{"compound": "Ca2GeAsN2", "space_group": "P4mm", "method": "r2SCAN meta-GGA", "unit cell volume (6 atoms) [Å³]": 96.06}